DFT results

With r2SCAN+rVV10, we obtain for TaCoTe2 (space group P21/c) an energy above the convex hull of 83 meV atom⁻¹, a cohesion energy of 4.89 eV per atom, a density of states at the Fermi level of 0.21 per eV per atom, a bare electronic specific heat coefficient γ of 1.96 mJ/(mol K²), a ρ of 9.00 g/cc and an E_form (SOC) of -0.300 eV per atom.